{"compound": "MnClF", "space_group": "Pmn21", "method": "r2SCAN", "magnetic moment [μB/atom]": 0.0}
{"compound": "PtP2H2", "space_group": "Pbca", "method": "r²SCAN+rVV10", "magnetic moment [μB/atom]": 0.0}
{"compound": "LiWN2", "space_group": "P63/mmc", "method": "vdW-DF3-opt2", "magnetic moment [μB/atom]": 0.0}
{"compound": "TaBi2O5Br", "space_group": "C2/m", "method": "r²SCANh", "magnetic moment [μB/atom]": 0.0}
{"compound": "H4P2O2", "space_group": "P21", "method": "r²SCAN+D4", "magnetic moment [μB/atom]": 0.0}
{"compound": "Li4CsCl5", "space_group": "Cmmm", "method": "r2SCAN", "magnetic moment [μB/atom]": 0.0}
{"compound": "CsHTeO3", "space_group": "P1", "method": "r²SCANh", "magnetic moment [μB/atom]": 0.0}
{"compound": "Pt2CeB", "space_group": "P6222", "method": "r2SCAN", "magnetic moment [μB/atom]": 0.3}
{"compound": "CuLiCN2", "space_group": "Pccm", "method": "r2SCAN", "magnetic moment [μB/atom]": 0.0}
{"compound": "Zn3Ni2La", "space_group": "P6/mmm", "method": "PBE", "magnetic moment [μB/atom]": 0.0}
{"compound": "Cs2NaTaO8", "space_group": "I-42m", "method": "r2SCAN", "magnetic moment [μB/atom]": 0.0}
{"compound": "Fe2MnSiN4", "space_group": "Pmn21", "method": "r2SCAN", "magnetic moment [μB/atom]": 0.0}
{"compound": "Li2MgH4", "space_group": "I4/mmm", "method": "r²SCAN+rVV10", "magnetic moment [μB/atom]": 0.0}
{"compound": "MoReBe4", "space_group": "F-43m", "method": "r2SCAN", "magnetic moment [μB/atom]": 0.0}
{"compound": "AlLi3ICl5", "space_group": "R3", "method": "r²SCAN+rVV10", "magnetic moment [μB/atom]": 0.0}
{"compound": "Mo3Li2Se4", "space_group": "R-3", "method": "r2SCAN", "magnetic moment [μB/atom]": 0.0}
{"compound": "MnY2O4", "space_group": "Pbam", "method": "r2SCAN", "magnetic moment [μB/atom]": 0.0}
{"compound": "Pt3Th2Si", "space_group": "P-1", "method": "r2SCAN", "magnetic moment [μB/atom]": 0.0}
{"compound": "SrCaPt", "space_group": "F-43m", "method": "PBE", "magnetic moment [μB/atom]": 0.0}
{"compound": "PdNa2S2", "space_group": "Cmc21", "method": "r²SCAN+rVV10", "magnetic moment [μB/atom]": 0.0}
{"compound": "ScBr2Cl", "space_group": "C2/m", "method": "r²SCAN+rVV10", "magnetic moment [μB/atom]": 0.0}
{"compound": "TaBaLiSe4", "space_group": "I-4", "method": "r²SCANh", "magnetic moment [μB/atom]": 0.0}
{"compound": "ThSbTe", "space_group": "P4/nmm", "method": "PBE", "magnetic moment [μB/atom]": 0.0}
{"compound": "Al3BO6", "space_group": "P21", "method": "HSE06", "magnetic moment [μB/atom]": 0.0}